Calculated properties

C18H28N2O2 [P-1, #2] was studied in hybrid DFT (HSE06), where its calculated smallest valence-to-conduction band separation at the same k-point equals 4.42 eV and its calculated energy gap including spin-orbit interaction equals 4.24 eV.

Within DFT (r2SCAN), Ti2 V1 Zn1 [P4/mmm, #123] is found to have an asymmetry parameter of the electric field gradient at Zn of 0.00, a Zn quadrupolar coupling constant CQ (absolute value) of 4.48 MHz and a Zn NQR frequency ν_NQR (highest line) of 1.35 MHz.

Within DFT-PBEsol, Y2Sc2BiS3 [Cmmm] is found to have a cell volume per atom of 21.1 Å³/atom.

Conduction-band electrons in Al1 Cd1 Cu1 S3 [Cm, #8] was studied in HSE06 + SOC, where its maximum S²σ/τ at 300 K equals 1.9 ×10¹⁰ W/(m K² s), its maximum S²σ/τ at 600 K equals 5.2 ×10¹⁰ W/(m K² s) and its maximum S²σ/τ at 900 K equals 9.2 ×10¹⁰ W/(m K² s).

LaY2Sc3O9 [Cm] (on the lattice of LaY2Lu3O9) was studied in hybrid DFT (HSE06), where its calculated direct band gap equals 4.842 eV.

C4H6O2S2 [P-1, #2] (at 1.5 GPa) was studied in DD-r2SCANH, where its calculated band gap equals 5.20 eV.

In1 Ni2 Sc4 Si4 [C2/m, #12] was studied in DFT (r2SCAN), where its optical dielectric constant (real part, 633 nm) equals 2.5 and its imaginary relative permittivity (2nk) at 633 nm equals 21.

Cs2Ga6Ge3S14 [P-3m1] was studied in r2SCAN+rVV10 shifted to the HSE06 gap, where its n(0) equals 2.31, its ε∞ equals 5.34, its refractive index n (λ = 589 nm) equals 2.42, its long-wavelength birefringence equals 0.012, its birefringence Δn at 589 nm equals 0.008 and its photon energy hν at the 1 per micron onset of direct absorption equals 3.46 eV.

Ag1 Ce1 Si2 [Cmcm, #63] was studied in DFT (r2SCAN), where its resistivity–mean free path product along the worst axis equals 37.1 ×10⁻¹⁶ Ω m².

Within DFT (r2SCAN), B2 Ba1 O5 Zn1 [C2, #5] (remark: signs depend on the cell's orientation) is found to have a piezoelectric strain coefficient d14 of -5.7 pC/N, a piezoelectric strain coefficient d16 of 0.2 pC/N, a piezoelectric strain coefficient d21 of -2.3 pC/N, a piezoelectric strain coefficient d22 of -2.2 pC/N, a piezoelectric strain coefficient d23 of 3.2 pC/N and a piezoelectric strain coefficient d25 of -5.9 pC/N.

Within SevenNet-0 (machine-learned potential), Ga2 Ni3 Zn1 [P-3m1, #164] is found to have an elastic stiffness c11 of 201.0 GPa, an elastic stiffness c12 of 133.4 GPa, an elastic stiffness c13 of 109.3 GPa, an elastic stiffness c33 of 210.8 GPa and an elastic stiffness c44 of 16.37 GPa.

Bi4Ti3O12 (bismuth titanate) [Aea2, #41] was studied in DFT (r2SCAN), where its K0 equals 77 GPa.